Gd2Si4CN6 (P21/c), 155Gd Mössbauer spectrum by r2SCAN -> ⟨δ⟩ relative to the SmPd3 source 0.48 mm/s
Gd5O4(SeO3)2Br3 (C2/m), 155Gd Mössbauer parameters by r2SCAN -> ⟨δ⟩ relative to the SmPd3 source 0.55 mm/s
Gd2Al (Pnma), 155Gd Mössbauer spectrum by r2SCAN -> ⟨δ⟩ relative to the SmPd3 source 0.22 mm/s